{"compound": "PdRb2Br5", "space_group": "#123", "method": "r2SCAN+rVV10", "formation energy [eV per atom]": -1.22}
{"compound": "Al3ZnBa", "space_group": "#107", "method": "r2SCAN meta-GGA", "reflectance (450 nm) [%]": 59, "reflectance (550 nm) [%]": 57, "reflectance (633 nm) [%]": 57, "reflectance (650 nm) [%]": 56}